Formula & Space group & Functional & Remark & Magnetic moment [μB/formula unit] \\
\hline
CoCu₇ & P2₁/m & HSEsol & another spin order may be lower & 1.99 \\
FeNbF₆ & Fm3̄m & PBE & - & 3.00 \\
V₂O₅ & F4̄3m & r2SCAN+rVV10 & - & 0.00 \\
RbMoB₃O₈ & P1 & r²SCAN & - & 0.00 \\
MnIr2 & I4/mmm & r2SCAN+rVV10 & - & 0.00 \\
Ag₂ZnGeS₄ & Pmn2₁ & r2SCAN+rVV10 & - & 0.00 \\
L12 CrPt₃ & - & PBEsol & - & 2.67 \\
ZrMoTe₄ & P2/m & r2SCAN+rVV10 & - & 0.00 \\
Mn2Ni4PtPd & Pmmm & r²SCAN & another spin order may be lower & 10.99 \\
Sc10Pt9 & I4/m & r²SCAN & - & 0.00 \\
YZrCo₄ & F4̄3m & PBEsol & - & 0.00 \\
Sr₁₃Pd₂ & P1̄ & r2SCAN+rVV10 & - & 1.51 \\